According to r2SCAN, CuInGa [Pmmm] has an interband contribution to ε_2 at 3 eV of 12 and an interband contribution to ε_2 at 5 eV of 4.7.